DFT results

r2SCAN shifted to the HSE06 gap predicts that La3Ga5ZrO14 [P321] has a refractive index for 589 nm light polarised normal to the c axis of 1.92 and a RI at 589 nm (along c) of 1.95.
r2SCAN shifted to the HSE06 gap gives BaNb3O7N [Cm] a n(589 nm) at 37° from c of 2.19, a refractive index at 589 nm for light polarized along b of 2.27 and a 589 nm refractive index along an indicatrix axis inclined at 37° to a of 2.39.
r2SCAN shifted to the HSE06 gap predicts that Ba2HCl2F [P4/nmm] has a refractive index for 589 nm light polarised normal to the c axis of 1.79 and a RI at 589 nm (along c) of 1.78.
r2SCAN shifted to the HSE06 gap gives olivine iron germanium sulfide an a-axis refractive index at 589 nm of 2.98, a refractive index at 589 nm for light polarized along b of 3.03 and a RI at 589 nm (along c) of 3.19.
r2SCAN+rVV10 shifted to the HSE06 gap predicts that CH8BN [Pnma] has an a-axis refractive index at 589 nm of 1.56, a refractive index at 589 nm for light polarized along b of 1.57 and a RI at 589 nm (along c) of 1.53.
r2SCAN+rVV10 shifted to the HSE06 gap predicts that C10H10S8 [P-1] has an index of refraction at 29° to the b-axis for a wavelength of 589 nm of 1.76, a 589 nm refractive index along an indicatrix axis inclined at 31° to a of 2.25 and a n(589 nm) at 33° from c of 2.33.
r2SCAN shifted to the HSE06 gap predicts that RbNp(AsO4)2 [R-3] has a refractive index for 589 nm light polarised normal to the c axis of 1.77 and a RI at 589 nm (along c) of 1.82.
r2SCAN+rVV10 shifted to the HSE06 gap gives Ba4HfS6 (barium hafnium sulfide) [R-3c] a refractive index for 589 nm light polarised normal to the c axis of 2.45 and a RI at 589 nm (along c) of 2.48.